Computed values

Formula & Symmetry & Method & Result \\
\hline
La$_{8}$Sn$_{2}$Si & C2/m, #12 & r²SCAN & 5p orbital population per Sn atom (occupied states) 2.8; tin 5p band centre (filled states only, Fermi level at zero) -2.00 eV; 3p orbital population per Si atom (occupied states) 2.8; silicon 3p band centre (filled states only, Fermi level at zero) -2.10 eV \\
MnZrBr$_{6}$ & P$\bar{3}$1c, #163 & r2SCAN+U+rVV10 & 3d orbital population per Mn atom (occupied states) 5.2; VBM-referenced center of mass of the occupied Mn 3d partial DOS -3.05 eV; 4d orbital population per Zr atom (occupied states) 2.5; 4p orbital population per Br atom (occupied states) 5.4; VBM-referenced center of mass of the occupied Br 4p partial DOS -1.91 eV \\
K4Se8UY3 & R-3m & r2SCAN+rVV10 & 3p orbital population per K atom (occupied states) 6.0; VBM-referenced center of mass of the occupied K 3p partial DOS -15.09 eV; 4d orbital population per Y atom (occupied states) 1.7; 6d orbital population per U atom (occupied states) 2.0; 5f orbital population per U atom (occupied states) 3.1; VBM-referenced center of mass of the occupied U 5f partial DOS -0.49 eV \\
FePd$_{2}$Au$_{3}$ & P$\bar{1}$, #2 & r²SCAN & 3d orbital population per Fe atom (occupied states) 6.4; iron 3d band centre (filled states only, Fermi level at zero) -3.70 eV; 4d orbital population per Pd atom (occupied states) 9.4; palladium 4d band centre (filled states only, Fermi level at zero) -2.57 eV; 5d orbital population per Au atom (occupied states) 9.7; gold 5d band centre (filled states only, Fermi level at zero) -4.46 eV \\
C$_{2}$H$_{6}$P$_{2}$S$_{6}$ & P2$_{1}$/c, #14 & r2SCAN+rVV10 & 2p orbital population per C atom (occupied states) 3.4; VBM-referenced center of mass of the occupied C 2p partial DOS -5.29 eV; 1s orbital population per H atom (occupied states) 0.7; VBM-referenced center of mass of the occupied H 1s partial DOS -5.94 eV; 3p orbital population per P atom (occupied states) 2.8; 3p orbital population per S atom (occupied states) 4.4 \\
BaCuCm$_{2}$O$_{5}$ & P4/mbm, #127 & r2SCAN+U & 5p orbital population per Ba atom (occupied states) 5.9; VBM-referenced center of mass of the occupied Ba 5p partial DOS -11.80 eV; 3d orbital population per Cu atom (occupied states) 9.2; VBM-referenced center of mass of the occupied Cu 3d partial DOS -4.26 eV; Cm 6d orbital occupancy per atom 1.3; ε_6d − E$_{VBM}$ (Cm, occupied states) -3.23 eV \\
K4TlPu3O12 & I4/m & r2SCAN+U & 3p orbital population per K atom (occupied states) 6.0; VBM-referenced center of mass of the occupied K 3p partial DOS -12.48 eV; 6s orbital population per Tl atom (occupied states) 1.7; VBM-referenced center of mass of the occupied Tl 6s partial DOS -2.94 eV; 6p orbital population per Tl atom (occupied states) 0.5; VBM-referenced center of mass of the occupied Tl 6p partial DOS -4.03 eV \\
SrLa$_{8}$ & I4/mmm, #139 & r²SCAN & 5d orbital population per La atom (occupied states) 2.4; lanthanum 5d band centre (filled states only, Fermi level at zero) -0.84 eV; 4f orbital population per La atom (occupied states) 0.1; lanthanum 4f band centre (filled states only, Fermi level at zero) -0.56 eV \\